r2SCAN meta-GGA predicts that the Hf₃SnN₂ (101̄0) surface (P6₃/mmc) has an adsorption energy of whole N2 in r2SCAN of -1.16 eV.